DFT results

Compound  Symmetry  Method  ΔH_f [eV/atom]
monoclinic Ag2Sc2PuS6  C2/m  r2SCAN  -1.51
triclinic C22H18Ag4N4O8  P-1  r2SCAN+rVV10  -0.26